Computed values

[PBEsol] Al3PAs2 (space group Imm2): average volume per atom = 22.1 Å³ per atom
[r2SCAN] TlMn2SbTe (space group P4/nmm, no. 129): theoretical density = 6.36 g/cm3, energy relative to competing phases = 22 meV per atom, atomisation energy per atom = 3.00 eV/atom, total DOS at the Fermi energy = 0.20 per eV per atom
[PBE] RuLaC (space group P4/nmm, no. 129), no spin: enthalpy of formation = 0.00 eV/atom
[PET-MAD-S 1.6+D3(BJ) (machine-learned potential)] CdCl2 (space group R-3m), +1.6% uniaxial strain along [11-20] (remark: without LO-TO splitting): ω_max(Γ) = 234 cm⁻¹
[r2SCAN+U] WCr2MnO8 (space group Imm2, no. 44): magnetic moment = 0.00 μB per atom
[MS2] scheelite-type CaMoO4 (space group I41/a), (001) surface, 8.7 Å film: valence band maximum below the vacuum level = 7.67 eV
[r2SCAN] NaKSO4 (space group P3m1, no. 156): theoretical density = 2.73 g/cm3, energy relative to competing phases = 15 meV per atom, atomisation energy per atom = 4.30 eV/atom
[r2SCAN] AlRuSc (space group Cmcm, no. 63): theoretical density = 5.79 g/cm3, atomisation energy per atom = 5.28 eV/atom, total DOS at the Fermi energy = 0.84 per eV per atom
[PBE] ferroelectric LiTaO3 (space group R3c), +0.75% uniaxial strain along [11-20]: mean ε_trans = -0.143 %
[r2SCAN, for the best-conducting or the mean polarisation] Ga2Au2Sr (space group P4/nmm, no. 129): lowest plasmon energy ħω_p (highest-conductivity or averaged polarization) = 11.73 eV
[r2SCAN, for one domain at 0 K] MoBiYO6 (space group Pca21, no. 29): absolute c-axis piezoelectric strain coefficient d33 = 11.8 pC/N
[HSEsol] ZnMgSe2 (space group R-3m, no. 166), +2% biaxial strain in the (0001) plane, other dimensions held: theoretical E_gap = 1.11 eV
[r2SCAN+rVV10] Hg5Y3 (space group P-62m, no. 189): current spin polarization P (majority minus minority) = 0.0 %, r.m.s. velocity on the Fermi surface = 5.43 10⁵ m/s, smallest unscreened plasma frequency for any polarisation direction = 3.72 eV, resistivity–mean free path product = 14.3 10⁻¹⁶ Ω m², minimum ρλ over the transport axes = 8.2 10⁻¹⁶ Ω m², highest ρλ among the transport axes = 22.8 10⁻¹⁶ Ω m²
[DD-r2SCANH with spin-orbit coupling] Pb2Li4Si3O12 (space group R-3c, no. 167): DD-r²SCANH direct–fundamental gap difference Eg,dir − Eg = 0.00 eV
[PBE0] Al4As3P (space group P-43m, no. 215) (remark: doubtful: it includes the strain energy of another functional's geometry): alloy formation enthalpy from the F-43m parent compounds AlAs and AlP = 6.222 meV per atom
[DD-RSH-CAM] Bi3Tm2Tl5Te10 (space group C2/m, no. 12) (remark: 4f levels left out): theoretical E_gap = 1.17 eV